DFT results

Calculations on RuMoTi6 in I4/mmm, #139 with r²SCAN yield a molybdenum electric field gradient (Vzz) of 0.96 ×10²¹ V/m², a (Vxx − Vyy)/Vzz at the Mo site of 0.00, a Mo NQCC (absolute value) of 0.513 MHz, a highest NQR transition frequency for Mo of 0.154 MHz, a ruthenium electric field gradient (Vzz) of 1.53 ×10²¹ V/m² and a (Vxx − Vyy)/Vzz at the Ru site of 0.00.
With r²SCAN, we obtain for Mo2EuGe2N in P4/mmm, #123 a europium electric field gradient (Vzz) of -3.20 ×10²¹ V/m², a (Vxx − Vyy)/Vzz at the Eu site of 0.00, a Eu NQCC (absolute value) of 69.8 MHz, a highest NQR transition frequency for Eu of 20.9 MHz, a molybdenum electric field gradient (Vzz) of 12.0 ×10²¹ V/m² and a (Vxx − Vyy)/Vzz at the Mo site of 0.17.
Calculations on InIr4B4 in P4_2/n, #86 with r²SCAN yield an indium electric field gradient (Vzz) of 30.4 ×10²¹ V/m², a (Vxx − Vyy)/Vzz at the In site of 0.00, an In NQCC (absolute value) of 567 MHz, a highest NQR transition frequency for In of 94.5 MHz and a boron electric field gradient (Vzz) of 1.74 ×10²¹ V/m².
With r2SCAN+rVV10, we obtain for CuClF10 in P2_1/c, #14 a copper electric field gradient (Vzz) of -19.5 ×10²¹ V/m², a (Vxx − Vyy)/Vzz at the Cu site of 0.01, a Cu NQCC (absolute value) of 104 MHz, a highest NQR transition frequency for Cu of 52.0 MHz, a chlorine electric field gradient (Vzz) of -1.20 ×10²¹ V/m² and a (Vxx − Vyy)/Vzz at the Cl site of 0.26.
With r²SCAN, we obtain for Tl3Mg5Rb2 in I4/mmm, #139 a rubidium electric field gradient (Vzz) of 0.37 ×10²¹ V/m², a (Vxx − Vyy)/Vzz at the Rb site of 0.00, a Rb NQCC (absolute value) of 1.19 MHz and a highest NQR transition frequency for Rb of 0.595 MHz.
With r2SCAN+rVV10, we obtain for C8H4Cl2CuN2S4 in C2/m a copper electric field gradient (Vzz) of -7.56 ×10²¹ V/m², a (Vxx − Vyy)/Vzz at the Cu site of 0.52, a Cu NQCC (absolute value) of 40.2 MHz, a highest NQR transition frequency for Cu of 21.0 MHz, a nitrogen electric field gradient (Vzz) of -5.62 ×10²¹ V/m² and a (Vxx − Vyy)/Vzz at the N site of 0.16.
Calculations on Na2HoBiS4 in P2/m with r²SCAN yield a bismuth electric field gradient (Vzz) of 2.93 ×10²¹ V/m², a (Vxx − Vyy)/Vzz at the Bi site of 0.27, a Bi NQCC (absolute value) of 29.9 MHz and a highest NQR transition frequency for Bi of 4.95 MHz.
With r2SCAN+rVV10, we obtain for C34H32N2S2 in P-1, #2 a nitrogen electric field gradient (Vzz) of -12.3 ×10²¹ V/m², a (Vxx − Vyy)/Vzz at the N site of 0.06, a N NQCC (absolute value) of 6.10 MHz, a highest NQR transition frequency for N of 4.66 MHz, a sulfur electric field gradient (Vzz) of 18.4 ×10²¹ V/m² and a (Vxx − Vyy)/Vzz at the S site of 0.92.
With r²SCAN, we obtain for AlAg2CaS4 in I-42m, #121 an aluminum electric field gradient (Vzz) of -0.08 ×10²¹ V/m², a (Vxx − Vyy)/Vzz at the Al site of 0.00, an Al NQCC (absolute value) of 0.298 MHz, a highest NQR transition frequency for Al of 0.089 MHz, a sulfur electric field gradient (Vzz) of -8.08 ×10²¹ V/m² and a (Vxx − Vyy)/Vzz at the S site of 0.91.
Calculations on ScPbCsF6 in P312, #149 with r²SCAN yield a cesium electric field gradient (Vzz) of -2.13 ×10²¹ V/m², a (Vxx − Vyy)/Vzz at the Cs site of 0.00, a Cs NQCC (absolute value) of 0.177 MHz, a highest NQR transition frequency for Cs of 0.038 MHz, a lead electric field gradient (Vzz) of 14.9 ×10²¹ V/m² and a (Vxx − Vyy)/Vzz at the Pb site of 0.00.
Calculations on Sr2Ta2O5N in P4/mmm with r²SCAN yield a tantalum electric field gradient (Vzz) of -14.2 ×10²¹ V/m², a (Vxx − Vyy)/Vzz at the Ta site of 0.00, a Ta NQCC (absolute value) of 1086 MHz, a highest NQR transition frequency for Ta of 233 MHz, a nitrogen electric field gradient (Vzz) of -3.45 ×10²¹ V/m² and a (Vxx − Vyy)/Vzz at the N site of 0.00.
Calculations on SnIr2LaSb in P4/nmm, #129 with r²SCAN yield a lanthanum electric field gradient (Vzz) of 3.13 ×10²¹ V/m², a (Vxx − Vyy)/Vzz at the La site of 0.00, a La NQCC (absolute value) of 15.6 MHz, a highest NQR transition frequency for La of 3.34 MHz, a tin electric field gradient (Vzz) of -7.12 ×10²¹ V/m² and a (Vxx − Vyy)/Vzz at the Sn site of 0.00.